DFT results

## eta-W4Fe2C
r²SCAN results
D(EF) with spin-orbit interaction: 0.58 per eV per atom
spin-orbit-corrected cohesive energy E_coh: 6.68 eV per atom

## Rh2ZnSn in P4/mmm
r²SCAN results
D(EF) with spin-orbit interaction: 0.30 per eV per atom

## HfZr3BN3 in Pm-3m
r²SCAN results
D(EF) with spin-orbit interaction: 0.29 per eV per atom
spin-orbit-corrected cohesive energy E_coh: 7.06 eV per atom

## WMo3 in Cmmm
r²SCAN results
D(EF) with spin-orbit interaction: 0.51 per eV per atom

## Ni7Pt in Fm-3m
r²SCAN results
D(EF) with spin-orbit interaction: 1.10 per eV per atom
spin-orbit-corrected cohesive energy E_coh: 4.67 eV per atom

## KEuAg2Te4 in P4mm
r2SCAN+rVV10 results
D(EF) with spin-orbit interaction: 0.53 per eV per atom

## IrCuZn2 in Cmmm
r²SCAN results
D(EF) with spin-orbit interaction: 0.25 per eV per atom
spin-orbit-corrected cohesive energy E_coh: 3.52 eV per atom

## La3Pt4Al4 in Immm
r²SCAN results
D(EF) with spin-orbit interaction: 0.45 per eV per atom
spin-orbit-corrected cohesive energy E_coh: 5.40 eV per atom

## CaZrSb2 in R3m
r2SCAN+rVV10 results
D(EF) with spin-orbit interaction: 0.26 per eV per atom

## Y6Bi5Se in C2/m
r2SCAN+rVV10 results
D(EF) with spin-orbit interaction: 0.22 per eV per atom

## BaMgHgBi2 in P3m1
r2SCAN+rVV10 results
D(EF) with spin-orbit interaction: 0.05 per eV per atom

## AuZn3 in P6_3/mmc
r²SCAN results
D(EF) with spin-orbit interaction: 0.21 per eV per atom

## Ta3Fe8Pt in R3m
r²SCAN results
D(EF) with spin-orbit interaction: 0.72 per eV per atom
spin-orbit-corrected cohesive energy E_coh: 5.53 eV per atom

## TaPd9Sb2 in P4/mmm
r²SCAN results
D(EF) with spin-orbit interaction: 0.65 per eV per atom

## SrAgAu2Al2 in P-3m1
r²SCAN results
D(EF) with spin-orbit interaction: 0.28 per eV per atom

## PuCo2Si2 in I4/mmm
r²SCAN results
D(EF) with spin-orbit interaction: 0.26 per eV per atom

## La5Sn2Ge in Pbam
r²SCAN results
D(EF) with spin-orbit interaction: 0.53 per eV per atom

## Ba6Pd2TlBr3 in C2/m
r2SCAN+rVV10 results
D(EF) with spin-orbit interaction: 0.52 per eV per atom

## YIrGaAl4 in P4/mmm
r²SCAN results
D(EF) with spin-orbit interaction: 0.21 per eV per atom

## Rh2IrInB in P4/mmm
r²SCAN results
D(EF) with spin-orbit interaction: 0.65 per eV per atom

## Ir2Cu2Zn5 in P-1
r²SCAN results
D(EF) with spin-orbit interaction: 0.29 per eV per atom
spin-orbit-corrected cohesive energy E_coh: 3.28 eV per atom

## Pt8ZnAl2 in C2/m
r²SCAN results
D(EF) with spin-orbit interaction: 0.58 per eV per atom
spin-orbit-corrected cohesive energy E_coh: 5.08 eV per atom

## Y5AlSn2 in I4/mcm
r²SCAN results
D(EF) with spin-orbit interaction: 0.62 per eV per atom

## RhSn2 in I4/mcm
r²SCAN results
D(EF) with spin-orbit interaction: 0.39 per eV per atom

## Ba4Sb3 in I-43d
r2SCAN+rVV10 results
D(EF) with spin-orbit interaction: 0.75 per eV per atom

## Pb2Sn3Se6 in C2/m
r2SCAN+rVV10 results
D(EF) with spin-orbit interaction: 0.15 per eV per atom

## MnPdAu2 in P4/mmm
r²SCAN results
D(EF) with spin-orbit interaction: 0.22 per eV per atom

## Y2SiTe in R3m
r2SCAN+rVV10 results
D(EF) with spin-orbit interaction: 0.11 per eV per atom

## Co4AmO8 in C2/m
r2SCAN+U results
D(EF) with spin-orbit interaction: 0.26 per eV per atom

## K3Bi2MnSe6 in C2/m
r2SCAN+rVV10 results
D(EF) with spin-orbit interaction: 0.17 per eV per atom

## Ca4RhSn8 in Pmm2
r²SCAN results
D(EF) with spin-orbit interaction: 0.51 per eV per atom

## La2CuAu3Sn4 in P-4m2
r²SCAN results
D(EF) with spin-orbit interaction: 0.39 per eV per atom